formula	space group	functional	result
Nb2RhSi2	C2/m	r2SCAN	formation energy relative to the convex hull 57 meV atom⁻¹; atomization energy per atom 6.29 eV per atom; D(EF) 0.36 per eV per atom; bare Sommerfeld coefficient 4.20 mJ/(mol K²); calculated density 7.58 g/cm3
TaFe2Pd	P4/mmm	r2SCAN	formation energy relative to the convex hull 176 meV atom⁻¹; atomization energy per atom 5.37 eV per atom; D(EF) 0.46 per eV per atom; bare Sommerfeld coefficient 4.28 mJ/(mol K²); calculated density 12.13 g/cm3; spin-orbit-corrected formation energy per atom -0.031 eV per atom